Crystal & Space group & System & Theory & Remark & Result \\
\hline
BaSi$_{2}$As$_{2}$ & P4$_{2}$mc & at 600 K & r2SCAN+rVV10 & - & median free path (heat carriers) 33 nm; median speed (heat carriers) 2.5 km/s; median lifetime (heat carriers) 12 ps \\
YWC2 & Pnma & - & r²SCAN & - & volume 13.0 Å³/atom \\
AgGaAl4 & P21/m & - & r²SCAN & metallic, and in good metals electrons carry most of the heat & bulk over shear modulus 3.12; longitudinal sound speed 5.14 km/s; transverse sound speed 2.43 km/s; mean sound speed 2.74 km/s; Debye temperature 321 K; minimum lattice thermal conductivity 0.86 W/(m K) \\
Ni15ZnGe4 & P4/mmm & - & r²SCAN & - & electrons per atom (filled shells, Ge 4p) 3.1; band centre from the Fermi level (filled shells, Ge 4p) -4.96 eV \\
Y$_{3}$CuAg & Cmcm & - & r²SCAN & - & plasma frequency 2.99 eV; rms Fermi velocity 3.72 ×10⁵ m/s; resistivity times mean free path 22.5 ×10⁻¹⁶ Ω m²; lowest plasma frequency 1.14 eV; highest plasma frequency 3.58 eV; resistivity times mean free path along best axis 16.0 ×10⁻¹⁶ Ω m² \\
Sr$_{4}$PtZr$_{3}$O$_{12}$ & P-1 & - & r²SCAN & - & volume 13.5 Å³/atom \\
MgCdGe$_{2}$As$_{4}$ & I-4 & at 3 GPa & HSE & - & calculated band gap 1.32 eV \\
Cs$_{6}$GaSb$_{3}$ & P2$_{1}$/m & - & HSE06+D3 & - & magnetic moment 0.00 μB/atom \\
Mg$_{3}$Ir$_{3}$Si$_{8}$ & F-43m & (111) surface, terminated by half a layer of Mg, with 3 Ir beneath & r²SCAN & - & work function 4.10 eV \\
Rb$_{2}$U$_{3}$NpO$_{12}$ & C2/m & Mössbauer hyperfine parameters of 237Np & r²SCAN & - & isomer shift against NpAl2 (Np) -34 mm/s \\
YBiTe & I4/mmm & - & r2SCAN+rVV10 & - & states at the Fermi level 0.11 per eV per atom \\
CaAg$_{2}$Au$_{2}$ & I4/mmm & - & r²SCAN & - & reflectance (450 nm) 54 %; reflectance (550 nm) 65 %; reflectance (633 nm) 61 %; reflectance (650 nm) 60 % \\
SrPdSi$_{3}$ & I4mm & (100) surface, 4.3 Å film & PET-OMAD-S (machine-learned potential) & - & surface energy 0.93 J/m2 \\
CdZn$_{4}$Te$_{4}$Se & Imm2 & hydrogen interstitial (H$_{\mathrm{i}}$) & r2SCAN+rVV10 with HSE06 band edges & - & zero phonon line (electron capture at charge 0) 1.47 eV; relaxation energy (electron capture at charge 0) 0.63 eV; mean phonon energy (electron capture at charge 0) 30 meV; lower bound on the Huang Rhys factor (electron capture at charge 0) 21.1; classical barrier to nonradiative capture (electron capture at charge 0) 0.28 eV; emission peak if radiative (electron capture at charge 0) 0.84 eV \\
Cs$_{2}$PdBr$_{2}$F$_{4}$ & I4/mmm & - & r2SCAN+rVV10 & - & energy above hull 33 meV/atom; cohesive energy 3.35 eV/atom; density 4.94 g/cm³ \\
AlNbMoO$_{7}$ & P2$_{1}$3 & - & HSE06+D3 & - & calculated least direct gap 5.16 eV; density 3.26 g/cm³ \\
TbPdGe & Imm2 & - & r²SCAN & - & shear modulus 50 GPa; Young's modulus 130 GPa \\
Y2Ni3Si & P63/mmc & - & r²SCAN & - & plasma frequency 3.04 eV; rms Fermi velocity 3.26 ×10⁵ m/s; resistivity times mean free path 19.2 ×10⁻¹⁶ Ω m²; lowest plasma frequency 2.46 eV; highest plasma frequency 3.95 eV; resistivity times mean free path along best axis 13.4 ×10⁻¹⁶ Ω m² \\
BaP8 & P-1 & - & r2SCAN with spin–orbit coupling & The undoped crystal's own electrons and holes change the coefficient by 10 μV/K or more up to 10¹⁸ per cm³ at 900 K, and the second set's often at heavier doping and lower temperature too. Those values hang on the gap, and on giving electrons and holes the same relaxation time. r2SCAN usually makes a gap too narrow. HSE06 gives these bands a gap of 1.44 eV & undoped Seebeck coefficient (600 K) -103 μV/K; undoped Seebeck coefficient (900 K) -76 μV/K \\
titanium nitride fluoride (TiNF) & P4/nmm & - & r2SCAN shifted to the HSE06 gap & - & refractive index at long wavelengths 2.63; electronic permittivity 6.92; refractive index at 589 nm 3.15; birefringence at long wavelengths 0.788; birefringence at 589 nm 1.403; onset of direct absorption at 1 per μm 2.24 eV \\
Cd2SnSiAs4 & I-42m & holes & r2SCAN with spin–orbit coupling & The undoped crystal's own electrons and holes change the coefficient by 10 μV/K or more up to 10¹⁹ per cm³ at 300 K, up to 10²⁰ at 600 K and up to 10²⁰ at 900 K, and the second set's often at heavier doping and lower temperature too. Those values, of which some even have their sign reversed, hang on the gap, and on giving electrons and holes the same relaxation time. r2SCAN usually makes a gap too narrow & highest power factor over relaxation time (with a coefficient of at least 100 microvolt per K, 300 K) 15 ×10¹⁰ W/(m K² s) \\
MgTeO4 & P2/c & Mg on Te's site, in equilibrium with the phases into which the crystal would decompose & r2SCAN with HSE06 band edges & further charges may be stable & formation energy with Fermi level in mid gap 6.36 eV \\
Ti5TaSn2 & I4/mmm & - & r²SCAN & - & absorption of a small sphere in water (400 to 700 nm) 12 μm²/μm³; absorption of a small sphere in water (700 to 1350 nm) 5.1 μm²/μm³ \\
TaCoNiPt & F-43m & - & GGA-PBEsol & - & formation energy -0.30 eV/atom \\